Simulation summary

With DFT (r2SCAN), we obtain for HfTiNbZn (P4mm) a nearest-neighbour bond length d(Ti–Zn) of 2.79 Å, a nearest-neighbour bond length d(Ti–Nb) of 2.80 Å and a nearest-neighbour bond length d(Hf–Zn) of 2.91 Å.
With r2SCAN and r2SCAN+rVV10, we obtain for SiSe2 (I-42d) a highest LO frequency of the IR-active modes of 467 cm-1.
Calculations on columbite-type nickel metavanadate with r2SCAN+U+rVV10 (remark: the magnetic order is undecided) yield a maximum local magnetic moment of 1.66 μB, a magnetization of 0.27 T and an energy change from FM to the most stable non-FM ordering of 0.0 meV per magnetic atom.
Calculations on Y4Mg3In14Sn3N24 (P3) with HSEsol yield a magnetization M of 0.0 Bohr magnetons per atom.
Calculations on FeSc2TiO6 (P1) with r2SCAN+U and HSE06 (remark: signs depend on the cell's orientation) yield a d21 of 2.0 pC/N, a d22 of -2.5 pC/N, a d23 of 0.4 pC/N, a d24 of -0.7 pC/N, a d25 of 0.2 pC/N and a d26 of 0.1 pC/N.
Calculations on an In_{Hf}-Al_{Hf} pair in baddeleyite-type hafnia with DFT (r2SCAN) yield a lowest energy found at a separation of 4.54 Å relative to the nearest-neighbor pair (charge state -2) of 0.15 eV.
Calculations on NaSeO2Br (P21/m) with DFT (r2SCAN) yield an E_f of -1.1 eV atom⁻¹.
With r2SCAN+rVV10, we obtain for CoTe2I (C2/m) a V/N of 27 Å³ per atom.
With r2SCAN+rVV10, we obtain for Au(111) on top of TiC(001) (rock salt type) a work of separation W_sep of 1.83 J m⁻², an effective work of adhesion min(W_sep, 2γ_metal) of 1.83 J m⁻², an equilibrium wetting angle θ_eq of 60.3 ° and a film–substrate separation of 2.28 Å.
Calculations on ZnAlPSe(11-20) surface (R3m) (top layer ZnAlPSe, then ZnAlPSe) with DFT (r2SCAN) yield an unoccupied surface-state position below the conduction band edge of 0.31 eV and a half the trace of the surface stress tensor (tensile positive) of 0.5 N/m.
Calculations on BaPtSb(0001) surface (P-6m2) (top layer a half-occupied layer of Ba, then PtSb) with r2SCAN+rVV10 yield a workfunction of 1.5 eV.
Calculations on Sr2CaTeO6 (P21/c) with r2SCAN+U, scaled to measurement yield a Mn²⁺ luminescence energy from r2SCAN+U of 2.26 eV.